DFT results

La$_{10}$Ge$_{3}$As$_{3}$ in P31m by DFT-PBEsol => N(E) within ~0.4 eV of E$_{F}$ 1.013 states/eV per atom
TaWS2Se2, neutral Se vacancy (next to 1 Ta and 2 W) in a sheet, 36-atom cell by r²SCAN+SOC => N(E) within ~0.4 eV of E$_{F}$ 0.361 states/eV per atom
Ag$_{5}$AuGe$_{2}$ in Amm2 by DFT-r2SCAN => N(E) within ~0.4 eV of E$_{F}$ 0.277 states/eV per atom
VZn$_{2}$Ga in P4/mmm, neutral zinc on the gallium site (Zn$_{\mathrm{Ga}}$), calculated in a cell of 32 atoms by r²SCAN+SOC => N(E) within ~0.4 eV of E$_{F}$ 0.329 states/eV per atom
Pd$_{5}$Ag$_{2}$Cu$_{2}$Sn$_{3}$ in Imm2, +2.4% uniaxial deformation along [001] by DFT-PBEsol => N(E) within ~0.4 eV of E$_{F}$ 0.374 states/eV per atom, E(ε) − E(0) 1.615 meV per atom, uniaxial stress σ (positive in tension) 1.478 GPa
CoSiGe in P4/mbm, 1/1 SL by mBEEF => N(E) within ~0.4 eV of E$_{F}$ 0.369 states/eV per atom
nickel disilicide in Pnnm by DFT (LDA) => N(E) within ~0.4 eV of E$_{F}$ 0.311 states/eV per atom
AlInSb2 in Amm2 by DFT (LDA) (remark: doubtful: the cells may differ in a second way, such as a distortion that only some of them made, so their differences needn't come from the stated change) => N(E) within ~0.4 eV of E$_{F}$ 0.396 states/eV per atom
Sc$_{3}$Ir$_{2}$Cu in P4/mmm, neutral scandium on the iridium site (Sc$_{\mathrm{Ir}}$), calculated in a cell of 24 atoms by HSE12s => N(E) within ~0.4 eV of E$_{F}$ 0.400 states/eV per atom
Mg$_{6}$Si$_{2}$N in Fm$\bar{3}$m, cobalt-on-magnesium substitution (Co$_{\mathrm{Mg}}$), substituted fraction x = 1/48 by DFT (LDA) => N(E) within ~0.4 eV of E$_{F}$ 0.376 states/eV per atom, spin polarisation near the Fermi level -1.58 %, total spin moment m$_{s}$ of the cell 0.689 Bohr magnetons, max. atomic spin moment m$_{s}$ 0.547 Bohr magnetons
Nb$_{4}$NiPdS$_{8}$ in P$\bar{1}$ by DFT-HSE06 => N(E) within ~0.4 eV of E$_{F}$ 0.396 states/eV per atom
BaSr in P63/mmc, neutral N interstitial, 36-atom cell by DFT-PBEsol => N(E) within ~0.4 eV of E$_{F}$ 1.457 states/eV per atom
BaNbP$_{2}$O$_{8}$ in P$\bar{3}$m1 by DFT-PBEsol => N(E) within ~0.4 eV of E$_{F}$ 0.364 states/eV per atom, G$_{H}$ 40.38 GPa, modulus of elasticity (Hill average) 102.1 GPa, elastic stiffness coefficient c$_{11}$ 164.0 GPa, elastic stiffness coefficient c$_{12}$ 70.88 GPa, elastic stiffness coefficient c$_{13}$ 39.77 GPa
Ti$_{3}$ZrBi$_{2}$P$_{2}$ in P$\bar{6}$m2, pressure: 5 GPa by HSE12s+SOC => N(E) within ~0.4 eV of E$_{F}$ 0.340 states/eV per atom
Cu2GeSeTe2 in Cmc21 by DFT-r2SCAN => N(E) within ~0.4 eV of E$_{F}$ 0.233 states/eV per atom
Mo$_{2}$PtAl$_{9}$ in R3, zinc-on-aluminum substitution (Zn$_{\mathrm{Al}}$) (site 3 of 5), substituted fraction x = 1/36 by DFT-HSE06 => N(E) within ~0.4 eV of E$_{F}$ 0.317 states/eV per atom
TiAg3Zn12 in P4/mmm, Al substituting for Zn (site 2 of 5), 8.33% Al by WC => N(E) within ~0.4 eV of E$_{F}$ 0.381 states/eV per atom
β-Ti3Au in Pm-3n by DFT-HSE06 => N(E) within ~0.4 eV of E$_{F}$ 0.627 states/eV per atom
Pb$_{3}$Si$_{13}$ in R3m, -1.5% uniaxial deformation along [0001] by MS0 => N(E) within ~0.4 eV of E$_{F}$ 0.086 states/eV per atom
HfPd$_{3}$Ga$_{2}$ in P$\bar{3}$m1, cadmium-on-palladium substitution (Cd$_{\mathrm{Pd}}$) (next to 7 Ga, 1 Hf and 6 Pd), substituted fraction x = 1/18 by r²SCAN+SOC => N(E) within ~0.4 eV of E$_{F}$ 0.427 states/eV per atom
CoRh$_{7}$Al$_{8}$ in Cmmm, middle dopant pair by DFT-PBEsol => N(E) within ~0.4 eV of E$_{F}$ 0.355 states/eV per atom, pairwise interaction energy ΔE$_{int}$ (positive = repulsive) -0.010 eV
Sc3SiS2 in Immm, neutral Si-on-S antisite, 30-atom cell by DFT-PBEsol => N(E) within ~0.4 eV of E$_{F}$ 0.288 states/eV per atom
L12 PdCu3 in Pm-3m, Sb substituting for Pd, 1 in 8 by DFT-PBEsol => N(E) within ~0.4 eV of E$_{F}$ 0.309 states/eV per atom
Ta$_{7}$Cr$_{6}$ in R$\bar{3}$m by DFT-PBEsol => N(E) within ~0.4 eV of E$_{F}$ 0.863 states/eV per atom, G$_{H}$ 77.02 GPa, modulus of elasticity (Hill average) 208.5 GPa, elastic stiffness coefficient c$_{11}$ 350.5 GPa, elastic stiffness coefficient c$_{12}$ 188.2 GPa, elastic stiffness coefficient c$_{13}$ 180.4 GPa
Hf$_{3}$InN$_{4}$ in Pm$\bar{3}$m by DFT-PBEsol => N(E) within ~0.4 eV of E$_{F}$ 0.271 states/eV per atom, G$_{H}$ 120.8 GPa, modulus of elasticity (Hill average) 310.7 GPa, highest Gamma-point phonon wavenumber of the calculated cell 473.9 cm-1, enthalpy of mixing ΔH$_{mix}$ from the Fm$\bar{3}$m end members HfN and InN 141.8 meV per atom, Poisson's ratio (Hill) 0.286
Hf$_{2}$AlN in R$\bar{3}$m by HISS => N(E) within ~0.4 eV of E$_{F}$ 0.278 states/eV per atom
Y$_{2}$N in P6$_{3}$mc by mTASK => N(E) within ~0.4 eV of E$_{F}$ 0.594 states/eV per atom
Sn$_{3}$Si$_{5}$ in P3m1 by LAK => N(E) within ~0.4 eV of E$_{F}$ 0.166 states/eV per atom
CuS in P63mc, +1.2% biaxial strain in the (0001) plane by AM05 => N(E) within ~0.4 eV of E$_{F}$ 0.802 states/eV per atom
Sc2AlSi2 in C2/m, Sb substituting for Si, 1 in 12 by MS-B86bl => N(E) within ~0.4 eV of E$_{F}$ 0.427 states/eV per atom
Mg$_{2}$LaPd in Cmcm, cadmium-on-magnesium substitution (Cd$_{\mathrm{Mg}}$), substituted fraction x = 1/12 by DFT-HSE06 => N(E) within ~0.4 eV of E$_{F}$ 0.460 states/eV per atom
TiSeS in R3m, 2 + 2 superlattice by DFT (LDA) => N(E) within ~0.4 eV of E$_{F}$ 0.339 states/eV per atom